r2SCAN+rVV10 run on MgZn2Se2S (Cmc21, No. 36), (010) surface finished: specific surface energy = 0.57 J/m2